{"compound": "YCo2Si2 (yttrium cobalt silicide)", "space_group": "I4/mmm", "method": "r²SCAN", "phonon energy at which the cumulative resistivity at 77 K reaches 50% of its total [meV]": 19}
{"compound": "V3Cr2 intermetallic", "space_group": "I4/mmm", "method": "PBEsol+DMFT at 600 K with a fixed double counting, paramagnetic", "band gap of the paramagnetic state from DMFT [eV]": 0.0, "m*/m_band (DMFT)": 1.27, "linear specific-heat coefficient γ (DMFT, per f.u.) [mJ/(mol K²)]": 19.5, "largest unscreened (instantaneous) local moment along one axis within DMFT [μ_B]": 1.98, "largest dynamically screened local magnetic moment along a single axis in the paramagnetic phase (DMFT) [μ_B]": 0.29}
{"compound": "In2Ga2P3Sb", "space_group": "Cmm2", "method": "PET-OMat-S (machine-learned potential)", "Voigt–Reuss–Hill shear modulus [GPa]": 31.80, "Hill Young's modulus EH [GPa]": 80.48, "Poisson's ratio (Voigt–Reuss–Hill average)": 0.265, "Vickers hardness predicted by an empirical model [GPa]": 4.802, "polycrystalline longitudinal sound velocity [km/s]": 4.604, "vt (polycrystal) [km/s]": 2.602}
{"compound": "Mg4Co intermetallic", "space_group": "C2/c", "system": "(001) surface, 11.7 Å film", "method": "rMS-RPBEl", "net magnetization [μB per atom]": 0.20}